According to r2SCAN shifted to the HSE06 gap, K4ZnU3N8 in R-3m has a calculated absorption threshold measured from the band-gap energy of 0.28 eV, a threshold energy for direct absorption of 10 per micrometer of 3.29 eV, an α at 589 nm (direct transitions only) of 0.00 per μm and a theoretical maximum power conversion efficiency of a 0.5 μm thick solar cell from direct absorption of 8.4 %.
At the r2SCAN shifted to the HSE06 gap level, Ag2TiGeO5 in Cmc21 shows a calculated absorption threshold measured from the band-gap energy of 0.43 eV, a threshold energy for direct absorption of 10 per micrometer of 3.93 eV, an α at 589 nm (direct transitions only) of 0.00 per μm and a theoretical maximum power conversion efficiency of a 0.5 μm thick solar cell from direct absorption of 8.3 %.
According to r2SCAN shifted to the HSE06 gap + SOC, Rb$_2$YBiTe$_4$ in P2/m has a calculated absorption threshold measured from the band-gap energy of 0.09 eV, a threshold energy for direct absorption of 10 per micrometer of 1.90 eV, an α at 589 nm (direct transitions only) of 18 per μm and a theoretical maximum power conversion efficiency of a 0.5 μm thick solar cell from direct absorption of 28.9 %.
According to r2SCAN+rVV10 shifted to the HSE06 gap, Cs2NaLuAs2 in Ibam has a calculated absorption threshold measured from the band-gap energy of 0.40 eV, a threshold energy for direct absorption of 10 per micrometer of 2.79 eV, an α at 589 nm (direct transitions only) of 0.00 per μm and a theoretical maximum power conversion efficiency of a 0.5 μm thick solar cell from direct absorption of 12.4 %.